Computed values

MgCdS2 [P3m1] by BLYP -> unit cell volume 103.9 Å³, number of formula units Z 1
EuMg6In2 [P4/mmm] by PBEsol+U -> cell volume V (Z = 1) 225.2 Å³
TiVO4 [C2/c] by PET-OMat-S (machine-learned potential) -> unit cell volume 504.1 Å³, number of atoms in the cell 48
Ge2TeI2 [R-3m] by HSE06+D3 -> cell volume V (hexagonal axes, 15 atoms) 456.0 Å³
InB3Sb4 [Pmm2] by PBE -> conventional cell volume 175.6 Å³, number of formula units Z 1
tetragonal ZrO2 by PBE -> volume of the unit cell (Z = 2) 69.29 Å³
alpha-MoSi2 by PBEsol -> unit cell volume (Z = 2) 79.62 Å³
BaTlPb2 [P4/mmm] by r2SCAN -> conventional cell volume (4 atoms) 133.3 Å³
CsK2Cd3Sb3 [P63/mcm] by r2SCAN+rVV10 -> cell volume 648.0 Å³, number of formula units Z 2
Co4H [P-3m1] by r2SCAN -> volume of the unit cell 44.45 Å³, number of atoms in the cell 5, volume per atom 8.890 Å³
TiSi5C6 [R3] by PET-OMAD-S (machine-learned potential) -> volume of the conventional unit cell (hexagonal axes, Z = 3) 388.2 Å³
Cu3PtNi2 [P3m1] by EAM (force field) -> conventional cell volume (Z = 1) 71.22 Å³